DFT results

* CsUTiTe5 (Pmma, orthorhombic), (001) plane strained biaxially by +1.6%: GGA-PBEsol net magnetic moment 0.24 μB/atom
* Sc3TiGa4 (Pmma, orthorhombic): r²SCAN net magnetic moment 0.16 μB/atom
* FeGaO4 (P21/c, monoclinic): r²SCAN (remark: not the ground state) net magnetic moment 0.50 μB/atom
* Mg2RuGa3 (P63/mmc, hexagonal): r²SCAN net magnetic moment 0.08 μB/atom
* Cu4As6N12O (I-43m), at 12 GPa: r²SCAN net magnetic moment 0.17 μB/atom
* Ru2VIn (Fm-3m, cubic): r²SCAN net magnetic moment 0.00 μB/atom
* MnCo2Pt (P4/mmm, tetragonal): mBEEF net magnetic moment 2.01 μB/atom
* Mg2HfB6 (R-3m, rhombohedral): r²SCAN net magnetic moment 0.00 μB/atom
* PtSiSb2 (P31, trigonal): r²SCAN+rVV10 net magnetic moment 0.00 μB/atom
* CrVO4-type indium orthophosphate: HSE06 net magnetic moment 0.00 μB/atom
* K2VBr6 (C2/m, monoclinic): r²SCAN+U+rVV10 net magnetic moment 0.11 μB/atom
* Pu2Ir5B4 (Fmmm, orthorhombic): r²SCAN net magnetic moment 0.96 μB/atom